Q: What does DD-RSH-CAM give for manganese substituting for zinc in triclinic K<sub>2</sub>Zn(H<sub>2</sub>P<sub>2</sub>O<sub>7</sub>)<sub>2</sub>·2H<sub>2</sub>O (space group P-1)?
A: The transition level above valence band (+3/+2) is 0.99 eV, the transition level below conduction band (+3/+2) is 9.40 eV, the transition level above valence band (+2/+1) is 1.53 eV, the transition level below conduction band (+2/+1) is 8.86 eV, the transition level above valence band (+1/0) is 3.95 eV and the transition level below conduction band (+1/0) is 6.44 eV.

Task: estimate the r2SCAN with HSE06 band edges result for lithium substituting for strontium in monoclinic SrB<sub>2</sub>S<sub>4</sub> (space group P2<sub>1</sub>/c) (remark: further charges may be stable).
Answer: transition level above valence band (0/-1) 0.53 eV and transition level below conduction band (0/-1) 3.30 eV

Task: estimate the HSE06 hybrid DFT result for interstitial H in monoclinic As2Se3 (space group P21/c).
Answer: transition level above valence band (+1/-1) 1.17 eV and transition level below conduction band (+1/-1) 0.90 eV

Q: What does HSE06 hybrid DFT give for a nitrogen-on-indium antisite in orthorhombic indium aluminum nitride (InAlN<sub>2</sub>) (space group Pmc2<sub>1</sub>)?
A: The transition level above valence band (+2/+1) is 0.84 eV, the transition level below conduction band (+2/+1) is 1.66 eV, the transition level above valence band (+1/0) is 1.09 eV, the transition level below conduction band (+1/0) is 1.41 eV, the transition level above valence band (0/-1) is 2.02 eV and the transition level below conduction band (0/-1) is 0.48 eV.